{"compound": "AgBC4N4", "space_group": "P-43m", "system": "[111] axis strained uniaxially by +2.25%", "method": "DFT-PBEsol", "E_strain [meV/atom]": 0.584, "uniaxial stress σ (positive in tension) [GPa]": 0.460}
{"compound": "Sr2GeO4", "space_group": "Ama2", "system": "-1% biaxial strain in the (010) plane", "method": "rigid-ion Morse (force field)", "E_strain [meV/atom]": 0.720, "avg. in-plane stress (+ = tension) [GPa]": -0.654}
{"compound": "Sn3GeO8", "space_group": "P-4m2", "system": "+2% biaxial strain in the (110) plane", "method": "PET-OMat-S+D3(BJ) (machine-learned potential)", "E_strain [meV/atom]": 5.884, "avg. in-plane stress (+ = tension) [GPa]": 3.529}
{"compound": "CrV3P4", "space_group": "Pm", "system": "ε_biax = +2% in the (001) plane", "method": "DFT-r2SCAN", "remark": "doubtful", "E_strain [meV/atom]": 8.252}
{"compound": "monoclinic Ga2S3", "space_group": "Cc", "system": "-1.5% uniaxial strain along [010], other dimensions held", "method": "PET-OMat-S (machine-learned potential)", "E_strain [meV/atom]": 0.861, "uniaxial stress σ (positive in tension) [GPa]": -0.834}
{"compound": "delafossite LaCuO2", "system": "[11-20] axis strained uniaxially by +3%", "method": "DFT (LDA)", "E_strain [meV/atom]": 5.934, "uniaxial stress σ (positive in tension) [GPa]": 3.680}
{"compound": "Cs3Cl2Br", "space_group": "P-6m2", "system": "-0.8% uniaxial strain along [0001]", "method": "PET-OMat-S (machine-learned potential)", "E_strain [meV/atom]": 0.176, "uniaxial stress σ (positive in tension) [GPa]": -0.164}
{"compound": "zinc-blende SiGe", "space_group": "F-43m", "system": "[110] axis strained uniaxially by +1%", "method": "MACE-MPA-0 (machine-learned potential)", "E_strain [meV/atom]": 0.752, "uniaxial stress σ (positive in tension) [GPa]": 1.108}